First-principles data

InAu4AgMg2 in R-3m by r2SCAN meta-GGA => mean interband ε2 from 800 to 2500 nm 38
MgSr2TeO6 in C2/m, self-localized hole by r2SCAN meta-GGA => trapping energy 0.46 eV, level above valence band 1.66 eV, distortion energy 1.20 eV